Simulation summary

According to r²SCAN, Sr5V3O13 (P-6) has a unit cell volume of 653.9 Å³ and a number of atoms in the cell of 42.
According to r²SCAN, perovskite strontium hafnium sulfide has a unit cell volume of 465.6 Å³, a number of formula units Z of 4 and a volume per atom of 23.28 Å³.
At the PET-OMAD-S (machine-learned potential) level, Ag3Cu4 (Cm) shows a unit cell volume (Z = 2) of 191.2 Å³ and a volume per atom of 13.66 Å³.
According to r²SCAN, tetragonal ZrGeSb (P4/nmm) has a unit cell volume of 127.2 Å³ and a number of formula units Z of 2.
According to SCAN, rhombohedral Na₂TaNbO₆ (R3) has a unit cell volume (hexagonal axes) of 357.8 Å³ and a number of atoms in the cell of 30.
According to r²SCAN, monoclinic CuAlTeS (Cc) has a unit cell volume (Z = 4) of 359.4 Å³.
According to r2SCAN+D3(BJ), monoclinic W₃MoS₄Te₄ (Pm) has a unit cell volume (12 atoms) of 269.4 Å³.
According to TM, tetragonal TaAg₆Sb (P4/mmm) has a unit cell volume of 142.5 Å³ and a number of formula units Z of 1.